Ti2Co2Al in #71 was studied in HSE12s, where its unit cell volume equals 132.8 Å³ and its number of formula units Z equals 2. CsRh2Sb2 in #139 was studied in r2SCAN+rVV10, where its unit cell volume (10 atoms) equals 273.4 Å³.